MACE-MPA-0 (machine-learned potential) gives Sc₅InN₆ [C2/m] a volume of the unit cell (24 atoms) of 280.6 Å³.
r2SCAN predicts that KCuHfS₃ [Cmcm] has a conventional cell volume (24 atoms) of 511.9 Å³.
r2SCAN gives Mo₂MnAl₂B₂ [Cmmm] a unit-cell volume of 165.2 Å³ and a number of formula units Z of 2.
r2SCAN gives Na2Dy3O(BO3)3 [Cm] a unit-cell volume of 438.8 Å³, a number of formula units Z of 2 and a volume per atom of 12.19 Å³.
MACE-MPA-0 (machine-learned potential) gives tantalum digermanide (TaGe₂) [Pnma] a volume of the unit cell of 202.8 Å³ and a number of formula units Z of 4.
r2SCAN gives La₂CoCu [P4/mmm] a volume of the conventional unit cell of 94.16 Å³ and a number of atoms in the cell of 4.
LDA gives Ru₃As₂ [P3̄m1] a cell volume V of 73.51 Å³, a number of atoms in the cell of 5 and a volume per atom of 14.70 Å³.
r2SCAN predicts that Ba₂Cu₃VS₆ [C2/c] has a cell volume of 1055 Å³ and a number of atoms in the cell of 48.
r2SCAN+rVV10 gives Na₃CdIn₃Br₈ [R3̄m] a unit cell volume (hexagonal axes, 45 atoms) of 1417 Å³ and a volume per atom of 31.49 Å³.
HSE06 predicts that Lu₂ZrO₅ [Cmcm] has a unit cell volume (32 atoms) of 479.6 Å³.
r2SCAN+U predicts that CeB₂O₄Cl [P1̄] has a volume of the unit cell (16 atoms) of 213.8 Å³.
HSE06+D3(BJ) predicts that Nb3PtS8 [P-3m1] has a unit cell volume of 215.8 Å³ and a number of formula units Z of 1.